DFT results

Within r2SCAN with HSE06 band edges, P on Ga's site in In3GaP4 [P-43m] (in the growth that favours it most) is found to have a formation energy in the +2 charge state with the Fermi level at the valence band maximum of 0.02 eV, a formation energy in the +1 charge state with the Fermi level at the valence band maximum of 0.94 eV, a formation energy in the 0 charge state with the Fermi level at the valence band maximum of 2.03 eV, a formation energy in the -1 charge state with the Fermi level at the valence band maximum of 3.71 eV and a formation energy in the -2 charge state with the Fermi level at the valence band maximum of 5.77 eV.
Within r2SCAN+rVV10 with HSE06 band edges, the point defect H_{i} in hexagonal hafnium sulfide (HfS2) [P63/mmc, no. 194] (growth conditions most conducive to defect formation) is found to have a formation energy in the +1 charge state with the Fermi level at the valence band maximum of -0.21 eV, a formation energy in the 0 charge state with the Fermi level at the valence band maximum of 1.64 eV and a formation energy in the -1 charge state with the Fermi level at the valence band maximum of 3.52 eV.
The point defect H_{i} in orthorhombic indium gallium nitride (InGa2N3) [Cmc21, no. 36] (growth conditions most conducive to defect formation) was studied in r2SCAN with HSE06 band edges, where its formation energy in the +1 charge state with the Fermi level at the valence band maximum equals -0.03 eV and its formation energy in the 0 charge state with the Fermi level at the valence band maximum equals 2.11 eV.
Within r2SCAN with HSE06 band edges, the point defect V_{In} in orthorhombic silver bismuth indium sulfide (AgBi2InS5) [Cmc21, no. 36] (growth conditions most conducive to defect formation) is found to have a formation energy in the +1 charge state with the Fermi level at the valence band maximum of 0.66 eV and a formation energy in the -3 charge state with the Fermi level at the valence band maximum of 2.88 eV.
The point defect V_{O} in monoclinic NaBr·2H2O [P21/c, no. 14] (lattice site 4e (0.21, 0.69, 0.83), growth environment where the defect forms most readily) was studied in r2SCAN+rVV10 with HSE06 band edges (remark: further charges may be stable), where its formation energy in the +2 charge state with the Fermi level at the valence band maximum equals -0.36 eV and its formation energy in the 0 charge state with the Fermi level at the valence band maximum equals 1.70 eV.
The point defect Cr_{Sb} in triclinic RbSbS2 [P-1, no. 2] (2i site at (0.28, 0.99, 0.59), under the growth conditions most favorable for the defect) was studied in r2SCAN+rVV10 with HSE06 band edges (remark: further charges may be stable), where its formation energy in the +3 charge state with the Fermi level at the valence band maximum equals 0.91 eV, its formation energy in the +2 charge state with the Fermi level at the valence band maximum equals 0.79 eV, its formation energy in the +1 charge state with the Fermi level at the valence band maximum equals 0.58 eV, its formation energy in the 0 charge state with the Fermi level at the valence band maximum equals 1.16 eV and its formation energy in the -1 charge state with the Fermi level at the valence band maximum equals 2.77 eV.
Within r2SCAN+rVV10 with HSE06 band edges, the point defect H_{i} in monoclinic AsSe2 [C2, no. 5] (growth conditions most conducive to defect formation) is found to have a formation energy in the +1 charge state with the Fermi level at the valence band maximum of 0.62 eV, a formation energy in the 0 charge state with the Fermi level at the valence band maximum of 1.67 eV and a formation energy in the -1 charge state with the Fermi level at the valence band maximum of 2.15 eV.
Within r2SCAN+rVV10 with HSE06 band edges, the point defect N_{S} in monoclinic SnGeS3 [P21/c, no. 14] (lattice site 4e (0.05, 0.68, 0.92), growth environment where the defect forms most readily) (remark: further charges may be stable) is found to have a formation energy in the +1 charge state with the Fermi level at the valence band maximum of 3.29 eV, a formation energy in the 0 charge state with the Fermi level at the valence band maximum of 2.61 eV and a formation energy in the -1 charge state with the Fermi level at the valence band maximum of 2.80 eV.
Within r2SCAN with HSE06 band edges, the point defect Se_{i} in rhombohedral Zn4SeS3 [R3m, no. 160] (growth conditions most conducive to defect formation) is found to have a formation energy in the +2 charge state with the Fermi level at the valence band maximum of 2.39 eV, a formation energy in the +1 charge state with the Fermi level at the valence band maximum of 2.48 eV and a formation energy in the -1 charge state with the Fermi level at the valence band maximum of 6.21 eV.
The point defect H_{i} in orthorhombic ZrGeTe4 [Cmc21, no. 36] (growth conditions most conducive to defect formation) was studied in r2SCAN+rVV10 with HSE06 band edges, where its formation energy in the +1 charge state with the Fermi level at the valence band maximum equals 1.42 eV and its formation energy in the -1 charge state with the Fermi level at the valence band maximum equals 1.85 eV.
The point defect Cl_{O} in monoclinic strontium zirconium oxide (Sr2Zr3O8) [C2/m, no. 12] (4i site at (0.4, 0, 0.55), under the growth conditions most favorable for the defect) was studied in r2SCAN with HSE06 band edges (remark: further charges may be stable), where its formation energy in the +1 charge state with the Fermi level at the valence band maximum equals -3.29 eV and its formation energy in the 0 charge state with the Fermi level at the valence band maximum equals 1.43 eV.
An erbium-on-tin substitution in SrSn<sub>2</sub>Cl<sub>6</sub>·5H<sub>2</sub>O [C2/c, #15] (μ<sub>i</sub> fixed by the host's decomposition phases) was studied in r2SCAN+rVV10 with HSE06 band edges, where its formation energy in the +1 charge state with the Fermi level at the valence band maximum equals -0.48 eV, its formation energy in the 0 charge state with the Fermi level at the valence band maximum equals 3.09 eV and its formation energy in the -1 charge state with the Fermi level at the valence band maximum equals 6.01 eV.
Within r2SCAN with HSE06 band edges, the point defect O_{i} in monoclinic La2Si2O7 [C2/m, no. 12] (growth conditions most conducive to defect formation) is found to have a formation energy in the +2 charge state with the Fermi level at the valence band maximum of 1.21 eV, a formation energy in the +1 charge state with the Fermi level at the valence band maximum of 1.25 eV, a formation energy in the 0 charge state with the Fermi level at the valence band maximum of 2.14 eV, a formation energy in the -1 charge state with the Fermi level at the valence band maximum of 4.93 eV and a formation energy in the -2 charge state with the Fermi level at the valence band maximum of 7.89 eV.
Within r2SCAN with HSE06 band edges, the point defect V_{Li} in cubic lithium aluminum germanide (LiAlGe) [F-43m, no. 216] (growth conditions most conducive to defect formation) is found to have a formation energy in the 0 charge state with the Fermi level at the valence band maximum of 0.14 eV and a formation energy in the -1 charge state with the Fermi level at the valence band maximum of 0.16 eV.
The point defect V_{Cd} in tetragonal MgCdGe2As4 [I-4, no. 82] (growth conditions most conducive to defect formation) was studied in r2SCAN+rVV10 with HSE06 band edges (remark: further charges may be stable), where its formation energy in the +2 charge state with the Fermi level at the valence band maximum equals 2.19 eV, its formation energy in the +1 charge state with the Fermi level at the valence band maximum equals 2.41 eV, its formation energy in the 0 charge state with the Fermi level at the valence band maximum equals 2.41 eV, its formation energy in the -1 charge state with the Fermi level at the valence band maximum equals 2.44 eV and its formation energy in the -2 charge state with the Fermi level at the valence band maximum equals 2.69 eV.
Interstitial Sn in TiSn2O4 [P42/mbc] (in the growth that favours it most) was studied in r2SCAN with HSE06 band edges (remark: further charges may be stable), where its formation energy in the 0 charge state with the Fermi level at the valence band maximum equals 3.82 eV.
Within r2SCAN with HSE06 band edges, the point defect H_{i} in orthorhombic MgB2C2 [Cmce, no. 64] (growth conditions most conducive to defect formation) is found to have a formation energy in the +1 charge state with the Fermi level at the valence band maximum of 0.44 eV and a formation energy in the -1 charge state with the Fermi level at the valence band maximum of 3.08 eV.
Within r2SCAN with HSE06 band edges, the point defect V_{Sb} in alpha-MgAgSb (growth conditions most conducive to defect formation) (remark: further charges may be stable) is found to have a formation energy in the +1 charge state with the Fermi level at the valence band maximum of 1.50 eV and a formation energy in the 0 charge state with the Fermi level at the valence band maximum of 1.79 eV.
Within r2SCAN with HSE06 band edges, Cl on O's site in beta-B2O3 [Cmc21] (site 4a at 0 0.25 0.93, in the growth that favours it most) (remark: further charges may be stable) is found to have a formation energy in the +1 charge state with the Fermi level at the valence band maximum of -1.83 eV and a formation energy in the -1 charge state with the Fermi level at the valence band maximum of 10.49 eV.
The point defect C_{O} in wolframite-type MgMoO4 (4g (0.28, 0.39, 0.06), in the defect's most favourable growth limit) was studied in r2SCAN with HSE06 band edges (remark: further charges may be stable), where its formation energy in the +4 charge state with the Fermi level at the valence band maximum equals -5.51 eV, its formation energy in the +3 charge state with the Fermi level at the valence band maximum equals -3.42 eV, its formation energy in the +2 charge state with the Fermi level at the valence band maximum equals -0.62 eV, its formation energy in the +1 charge state with the Fermi level at the valence band maximum equals 2.19 eV and its formation energy in the 0 charge state with the Fermi level at the valence band maximum equals 5.46 eV.
The point defect Cl_{S} in monoclinic AsS2 [P21, no. 4] (Wyckoff site 2a, (x, y, z) = (0.32, 0.51, 0.44), atomic chemical potentials minimizing the defect formation energy) was studied in r2SCAN+rVV10 with HSE06 band edges, where its formation energy in the +1 charge state with the Fermi level at the valence band maximum equals -0.04 eV, its formation energy in the 0 charge state with the Fermi level at the valence band maximum equals 1.31 eV and its formation energy in the -1 charge state with the Fermi level at the valence band maximum equals 2.18 eV.
Within r2SCAN with HSE06 band edges, interstitial Al in InAlN2 [Pmc21] (in equilibrium with the phases into which the crystal would decompose) (remark: further charges may be stable) is found to have a formation energy in the +3 charge state with the Fermi level at the valence band maximum of 0.28 eV.
Within r2SCAN+rVV10 with HSE06 band edges, Ga on In's site in Ag2InGaTe4 [I-4] (in the growth that favours it most) is found to have a formation energy in the 0 charge state with the Fermi level at the valence band maximum of 0.04 eV.
S on As's site in VRuAs [F-43m] (in the growth that favours it most) was studied in r2SCAN with HSE06 band edges (remark: further charges may be stable), where its formation energy in the +1 charge state with the Fermi level at the valence band maximum equals 0.99 eV and its formation energy in the 0 charge state with the Fermi level at the valence band maximum equals 2.15 eV.
The point defect Si_{Al} in hexagonal SrAl2O4 [P63, no. 173] (Wyckoff 6c, x = 0.02, y = 0.34, z = 0.7, in the chemical potential limit that most favors the defect) was studied in r2SCAN with HSE06 band edges, where its formation energy in the +1 charge state with the Fermi level at the valence band maximum equals -3.73 eV and its formation energy in the -1 charge state with the Fermi level at the valence band maximum equals 7.48 eV.
Within r2SCAN with HSE06 band edges, O vacancy in Li4Ta3NbO12 [R3] (site 9b at 0.05 0.34 0.61, in the growth that favours it most) (remark: further charges may be stable) is found to have a formation energy in the +2 charge state with the Fermi level at the valence band maximum of -5.43 eV, a formation energy in the +1 charge state with the Fermi level at the valence band maximum of -1.38 eV and a formation energy in the 0 charge state with the Fermi level at the valence band maximum of 3.04 eV.
Within r2SCAN with HSE06 band edges, Zr on Y's site in YF3 [P63/m] (in the growth that favours it most) is found to have a formation energy in the +1 charge state with the Fermi level at the valence band maximum of -6.52 eV, a formation energy in the 0 charge state with the Fermi level at the valence band maximum of 1.11 eV, a formation energy in the -1 charge state with the Fermi level at the valence band maximum of 10.28 eV, a formation energy in the -2 charge state with the Fermi level at the valence band maximum of 19.82 eV and a formation energy in the -3 charge state with the Fermi level at the valence band maximum of 29.78 eV.
Within r2SCAN with HSE06 band edges, the point defect V_{Sn} in cubic strontium tin oxide (Sr6SnO8) [Fm-3m, no. 225] (growth conditions most conducive to defect formation) is found to have a formation energy in the -3 charge state with the Fermi level at the valence band maximum of 10.86 eV and a formation energy in the -4 charge state with the Fermi level at the valence band maximum of 13.61 eV.
F on O's site in Sr7Hf(BO3)6 [R-3] (site 18f at 0.01 0.74 0.8, in the growth that favours it most) was studied in r2SCAN with HSE06 band edges (remark: further charges may be stable), where its formation energy in the +1 charge state with the Fermi level at the valence band maximum equals -2.53 eV and its formation energy in the 0 charge state with the Fermi level at the valence band maximum equals 2.50 eV.
The point defect Cr_{Ca} in monoclinic Ba3Ca2Si2N6 [C2/c, no. 15] (growth conditions most conducive to defect formation) was studied in r2SCAN with HSE06 band edges (remark: further charges may be stable), where its formation energy in the +3 charge state with the Fermi level at the valence band maximum equals -0.67 eV, its formation energy in the +2 charge state with the Fermi level at the valence band maximum equals -0.31 eV, its formation energy in the +1 charge state with the Fermi level at the valence band maximum equals 0.83 eV, its formation energy in the 0 charge state with the Fermi level at the valence band maximum equals 2.34 eV and its formation energy in the -1 charge state with the Fermi level at the valence band maximum equals 4.77 eV.
Within r2SCAN+rVV10 with HSE06 band edges, the point defect As_{S} in triclinic niobium sulfide (Nb2S9) [P-1, no. 2] (2i site at (0.01, 0.58, 0.79), under the growth conditions most favorable for the defect) is found to have a formation energy in the -1 charge state with the Fermi level at the valence band maximum of 1.37 eV.
The point defect V_{In} in chalcopyrite AgInS2 (growth conditions most conducive to defect formation) was studied in r2SCAN with HSE06 band edges (remark: further charges may be stable), where its formation energy in the +3 charge state with the Fermi level at the valence band maximum equals 1.97 eV, its formation energy in the +2 charge state with the Fermi level at the valence band maximum equals 1.81 eV, its formation energy in the +1 charge state with the Fermi level at the valence band maximum equals 2.03 eV, its formation energy in the 0 charge state with the Fermi level at the valence band maximum equals 2.46 eV, its formation energy in the -1 charge state with the Fermi level at the valence band maximum equals 3.21 eV and its formation energy in the -2 charge state with the Fermi level at the valence band maximum equals 4.44 eV.